Computed values

Crystal & Symmetry & Theory & Absorption of a small sphere in water (400 to 700 nm) [μm²/μm³] & Absorption of a small sphere in water (700 to 1350 nm) [μm²/μm³] \\
\hline
CaIrSi$_3$ & I4mm & DFT-r2SCAN & 18 & 4.8 \\
Hf$_2$NbSi$_2$ & P4/mbm & DFT-r2SCAN & 13 & 5.5 \\
Zr$_5$Au$_4$In & P4/mmm & DFT-r2SCAN & 22 & 6.2 \\
Mg$_6$PtAg$_2$ & P$\bar{3}$m1 & DFT-r2SCAN & 14 & 3.1 \\
BaCaLa2Se4 & P2/m & r2SCAN+rVV10 & 9.0 & 28 \\
PtZn$_5$ & P$\bar{6}$2m & DFT-r2SCAN & 14 & 3.4 \\
La$_2$Ag$_3$Ga$_5$ & Ibam & DFT-r2SCAN & 17 & 6.2 \\
YRh$_5$Sb$_2$ & Immm & DFT-r2SCAN & 17 & 4.3 \\
Ba$_2$Pd$_5$Ga$_4$ & Fmmm & DFT-r2SCAN & 26 & 5.6 \\
ScRh$_3$Zn$_2$ & P$\bar{3}$m1 & DFT-r2SCAN & 16 & 7.0 \\
ZrTaRh$_2$ & Amm2 & DFT-r2SCAN & 11 & 4.6 \\
TaReSi & Ima2 & DFT-r2SCAN & 8.0 & 3.2 \\
La$_2$Zn$_4$In$_3$Al & P$\bar{4}$m2 & DFT-r2SCAN & 13 & 4.9 \\
Y$_5$MgAl$_3$ & P6$_3$/mcm & DFT-r2SCAN & 20 & 5.8 \\
Co$_2$MnGa & P4/mmm & DFT-r2SCAN & 10 & 6.5 \\
Ce$_3$Tl & Pm$\bar{3}$m & DFT-r2SCAN & 17 & 3.8 \\